Calculations on Ti3Co2Ag in P4/mmm, tetragonal with r²SCAN + spin-orbit coupling yield a Co orbital moment for magnetization along the c axis of 0.038 μB, an Ag orbital moment for magnetization along the c axis of 0.002 μB and an orbital magnetic moment of cobalt with spins along the a axis of 0.037 μB.
Calculations on MnFeNiSn in F-43m, cubic with r²SCAN + spin-orbit coupling yield an orbital magnetic moment of manganese with spins along the a axis of 0.012 μB, an orbital magnetic moment of iron with spins along the a axis of 0.033 μB and an orbital magnetic moment of nickel with spins along the a axis of 0.025 μB.
Calculations on tetragonal bismuth ferrite with r²SCAN + spin-orbit coupling yield a Fe orbital moment for magnetization along the c axis of 0.012 μB and an orbital magnetic moment of iron with spins along the a axis of 0.015 μB.
With r²SCAN + spin-orbit coupling, we obtain for LiVF3 in R3c, rhombohedral a V orbital moment for magnetization along the c axis of -0.026 μB and an orbital magnetic moment of vanadium with spins along the a axis of -0.025 μB.
Calculations on Sc2Mg2Fe in I4/mmm, tetragonal with r²SCAN + spin-orbit coupling yield a Sc orbital moment for magnetization along the c axis of -0.002 μB and an orbital magnetic moment of scandium with spins along the a axis of -0.002 μB.
Calculations on FeRuPtAl in F-43m, cubic with r²SCAN + spin-orbit coupling yield an orbital magnetic moment of iron with spins along the a axis of 0.034 μB and an orbital magnetic moment of platinum with spins along the a axis of 0.066 μB.
With r²SCAN + spin-orbit coupling, we obtain for HfFePt2 in P4/mmm, tetragonal a Fe orbital moment for magnetization along the c axis of 0.072 μB and an orbital magnetic moment of platinum with spins along the a axis of 0.017 μB.
With r²SCAN + spin-orbit coupling, we obtain for 2H-vanadium diselenide a V orbital moment for magnetization along the c axis of -0.009 μB, a Se orbital moment for magnetization along the c axis of 0.002 μB, an orbital magnetic moment of vanadium with spins along the a axis of 0.004 μB and an orbital magnetic moment of selenium with spins along the a axis of 0.003 μB.
With r²SCAN + spin-orbit coupling, we obtain for LaCoNiGe2 in I-4m2, tetragonal a Co orbital moment for magnetization along the c axis of 0.061 μB, a Ni orbital moment for magnetization along the c axis of 0.023 μB, an orbital magnetic moment of cobalt with spins along the a axis of 0.066 μB and an orbital magnetic moment of nickel with spins along the a axis of 0.011 μB.
Calculations on ScFePd4Ga2 in P4/mmm, tetragonal with r²SCAN + spin-orbit coupling yield a Pd orbital moment for magnetization along the c axis of 0.006 μB and an orbital magnetic moment of palladium with spins along the a axis of 0.008 μB.
With r²SCAN + spin-orbit coupling, we obtain for brownmillerite-type Sr2MnGaO5 an orbital magnetic moment of manganese with spins along the a axis of -0.023 μB.
Calculations on ScNi2Pd in P4/mmm with r²SCAN + spin-orbit coupling yield a Ni orbital moment for magnetization along the c axis of 0.027 μB, a Pd orbital moment for magnetization along the c axis of 0.006 μB, an orbital magnetic moment of nickel with spins along the a axis of 0.026 μB and an orbital magnetic moment of palladium with spins along the a axis of 0.006 μB.
Calculations on Ti4NbCo in C2/m, monoclinic with r²SCAN + spin-orbit coupling yield an orbital moment μL of Co for b-axis magnetisation of 0.046 μB.
With r²SCAN + spin-orbit coupling, we obtain for Ti4Mn3Cu in Pmmm, orthorhombic an orbital moment μL of Cu for b-axis magnetisation of -0.001 μB and an orbital magnetic moment of copper with spins along the a axis of -0.003 μB.
With r²SCAN + spin-orbit coupling, we obtain for CoNi7Cu4 in P-3m1, trigonal a Co orbital moment for magnetization along the c axis of 0.075 μB and an orbital magnetic moment of cobalt with spins along the a axis of 0.071 μB.
With r²SCAN + spin-orbit coupling, we obtain for Cs2AgF4 in Cmce, orthorhombic an orbital magnetic moment of silver with spins along the a axis of 0.056 μB and an orbital moment μL of Ag for b-axis magnetisation of 0.103 μB.